With r2SCAN, we obtain for Mn3Cu4Te (space group Amm2) a magnetic moment per atom of 0.00 μ_B/atom.
With r2SCAN, we obtain for hexagonal ScCo6P4 (space group P-6m2, hexagonal) a magnetic moment per atom of 0.00 μ_B/atom.
Calculations on the (100) face of orthorhombic CoNi3 (space group Imm2, orthorhombic) (t_film = 4.9 Å) with PBEsol yield a magnetic moment per atom of 1.01 μ_B/atom.
With PBE0, we obtain for monoclinic CaMnSiO5 (space group C2/c, monoclinic) a magnetic moment per atom of 0.00 μ_B/atom.